Calculated properties

| compound | space group | functional | remark | result |
|---|---|---|---|---|
| PbI$_2$ | P-62c | DFT-PBE | - | volume of the conventional unit cell 759.6 Å³; number of formula units Z 6 |
| BaAu$_2$SnTe$_2$Se$_2$ | C2 | B1WC | - | volume of the conventional unit cell (16 atoms) 492.0 Å³; volume per atom 30.75 Å³ |
| Ti2Pd3 | C2/m | DFT-HSE06 | doubtful: it relaxed to a cell whose proportions differ from the given one's by over 8% | volume of the conventional unit cell (10 atoms) 152.3 Å³ |
| WAlN$_2$ | P3m1 | PET-OMAD-S (machine-learned potential) | - | volume of the conventional unit cell (Z = 1) 44.10 Å³ |